{"formula": "tetragonal PtCu₃", "sg": "P4/mmm, tetragonal", "xc": "LDA", "conventional cell volume [Å³]": 47.86, "number of atoms in the cell": 4}
{"formula": "rhombohedral YAgAl₄Ge₂", "sg": "R3̄m, rhombohedral", "xc": "PBEsol", "conventional cell volume (hexagonal axes, 24 atoms) [Å³]": 469.2}
{"formula": "Cu3Ni3Se8", "sg": "R-3m", "xc": "r2SCAN", "conventional cell volume (hexagonal axes) [Å³]": 776.2, "number of formula units Z": 3, "volume per atom [Å³]": 18.48}
{"formula": "3R-MoTe₂", "xc": "LDA", "conventional cell volume (hexagonal axes, Z = 3) [Å³]": 218.2}
{"formula": "monoclinic Mn₂Ru₅RhGa₄", "sg": "Cm, monoclinic", "xc": "CHGNet 0.3.0 (machine-learned potential)", "remark": "not the ground state", "conventional cell volume (24 atoms) [Å³]": 329.1}
{"formula": "Cd2SiGePAs3", "sg": "P1", "xc": "PBEsol", "conventional cell volume [Å³]": 188.4, "number of formula units Z": 1}
{"formula": "LiBeF3", "sg": "Ibam", "xc": "PBE", "conventional cell volume [Å³]": 506.8, "number of formula units Z": 8}
{"formula": "tetragonal TiPtAl₂", "sg": "P4/mmm, tetragonal", "xc": "PBEsol", "conventional cell volume [Å³]": 60.18, "number of formula units Z": 1, "volume per atom [Å³]": 15.04}
{"formula": "rhombohedral YNi₂Ge", "sg": "R3̄m, rhombohedral", "xc": "r2SCAN", "conventional cell volume (hexagonal axes) [Å³]": 197.8, "number of atoms in the cell": 12}
{"formula": "C15 SmRh₂", "xc": "r2SCAN", "conventional cell volume [Å³]": 431.5, "number of formula units Z": 8}
{"formula": "hexagonal Sc₅C₃N", "sg": "P6₃mc, hexagonal", "xc": "SOGGA", "conventional cell volume [Å³]": 273.3, "number of formula units Z": 2}
{"formula": "InAlPSb", "sg": "R3m", "xc": "PBEsol", "conventional cell volume (hexagonal axes) [Å³]": 326.5, "number of formula units Z": 3}
{"formula": "Ba2LuNbO6", "sg": "Fm-3m", "xc": "MACE-MPA-0+D3(BJ) (machine-learned potential)", "conventional cell volume (40 atoms) [Å³]": 593.6, "volume per atom [Å³]": 14.84}
{"formula": "As8SeS5", "sg": "C2/m", "xc": "r2SCAN+D3(BJ)", "conventional cell volume (28 atoms) [Å³]": 602.8}
{"formula": "Sn3WO8", "sg": "P2", "xc": "PBE", "conventional cell volume (12 atoms) [Å³]": 158.5}
{"formula": "tetragonal K₆Co₂O₅", "sg": "P4₂/mnm, tetragonal", "xc": "r2SCAN+U", "conventional cell volume [Å³]": 510.6, "number of atoms in the cell": 26}